{"compound": "ZrCr5Ga2", "space_group": "P-4m2", "method": "HSE", "volume of the conventional unit cell [Å³]": 106.4, "number of atoms in the cell": 8}
{"compound": "Mn2Cr3O12", "space_group": "P2_1/c", "method": "r2SCAN+U", "cell volume V (68 atoms) [Å³]": 944.5}